First-principles data

Task: estimate the r²SCAN+U shifted to the HSE06 gap result for TiMnLaCaO6 in Pc.
Answer: refractive index at long wavelengths 2.23, electronic permittivity 4.96, refractive index at 589 nm 2.37, birefringence at long wavelengths 0.057, birefringence at 589 nm 0.113 and onset of direct absorption at 1 per μm 2.38 eV